Computed values

At the r2SCAN meta-GGA level, ReCaBa2O6 (P-1) shows a density of 6.75 g/cm³. At the r2SCAN+SOC level, p-type conduction in Ga2Mg3S6 (R3) shows a highest power factor over relaxation time (300 K) of 12 ×10¹⁰ W/(m K² s), a highest power factor over relaxation time (600 K) of 19 ×10¹⁰ W/(m K² s) and a highest power factor over relaxation time (900 K) of 20 ×10¹⁰ W/(m K² s).